{"compound": "GaAgSiO4", "space_group": "I-4, No. 82", "system": "electron carriers", "method": "r2SCAN with spin–orbit coupling", "Seebeck coefficient S at T = 600 K and doping concentration 1e+18 cm⁻³ [μV/K]": -466, "Seebeck coefficient S at T = 600 K and doping concentration 1e+19 cm⁻³ [μV/K]": -272, "Seebeck coefficient S at T = 600 K and doping concentration 1e+20 cm⁻³ [μV/K]": -105}
{"compound": "C12H12HoNaO12", "space_group": "C2221, No. 20", "system": "(001) surface, O termination above O and O, from the bulk band edges", "method": "r2SCAN+rVV10", "remark": "4f levels left out", "surface electron affinity [eV]": 4.20}
{"compound": "LaNiP", "space_group": "P-6m2", "method": "HSE06", "computed band gap [eV]": 0.00}
{"compound": "C12H8FeN10", "space_group": "C2/m, No. 12", "system": "electron carriers", "method": "r2SCAN with spin–orbit coupling", "remark": "The undoped crystal's own electrons and holes change the coefficient by 10 μV/K or more up to 10¹⁸ per cm³ at 900 K, and the second set's often at heavier doping and lower temperature too. Those values hang on the gap, and on giving electrons and holes the same relaxation time. r2SCAN usually makes a gap too narrow. HSE06 gives these bands a gap of 2.90 eV; The electrons are so heavy that they may hop rather than move in bands, which the calculation assumes", "Seebeck coefficient S at T = 900 K and doping concentration 1e+18 cm⁻³ [μV/K]": -737, "Seebeck coefficient S at T = 900 K and doping concentration 1e+19 cm⁻³ [μV/K]": -562, "Seebeck coefficient S at T = 900 K and doping concentration 1e+20 cm⁻³ [μV/K]": -364, "Seebeck coefficient S at T = 900 K and doping concentration 1e+21 cm⁻³ [μV/K]": -158}
{"compound": "Zn4CdS5", "space_group": "P3m1, No. 156", "system": "S-on-Cd antisite (S_Cd), site 1a at 0 0 0", "method": "r2SCAN with HSE06 band edges", "remark": "further charges may be stable", "free-to-bound emission linewidth at 300 K (electron capture in charge state +1) [eV]": 0.44}
{"compound": "titanium(III) oxide (0001) (R-3c) on gallium antimonide (111)A (F-43m)", "method": "r2SCAN+rVV10", "minimum interfacial distance [Å]": 2.54, "interfacial dipole energy [eV]": -0.36}
{"compound": "RuVTa", "space_group": "I4mm, No. 107", "method": "r2SCAN", "mean local plus induced spin moment per V atom [Bohr magnetons]": 0.43}
{"compound": "Hf2FeSi2", "space_group": "P4/mbm", "method": "r2SCAN", "computed band gap with SOC [eV]": 0.00}
{"compound": "NiMgGe", "space_group": "P4/nmm", "system": "on the lattice of NiAlGe", "method": "SG4", "N(E) within ~0.2 eV of E_F [states/eV per atom]": 0.504}
{"compound": "V3NiO8", "space_group": "C2, No. 5", "method": "r2SCAN+U", "formation energy from the elements [eV/atom]": -2.08}
{"compound": "InAl4Sb5", "space_group": "Imm2", "method": "r2SCAN+rVV10", "F_vib including zero-point energy at 50 K [meV per atom]": 33, "F_vib including zero-point energy at 100 K [meV per atom]": 28, "F_vib including zero-point energy at 298 K [meV per atom]": -24, "F_vib including zero-point energy at 600 K [meV per atom]": -161, "F_vib including zero-point energy at 1000 K [meV per atom]": -402}
{"compound": "KBaCrS4", "space_group": "P21/m", "method": "r2SCAN+rVV10", "unscreened plasma frequency [eV]": 0.68, "root-mean-square Fermi velocity [×10⁵ m/s]": 1.19, "ρ·λ [×10⁻¹⁶ Ω m²]": 138, "minimum plasma frequency [eV]": 0.45, "maximum plasma energy ħω_p [eV]": 0.95, "resistivity–mean free path product along the best axis [×10⁻¹⁶ Ω m²]": 75.1}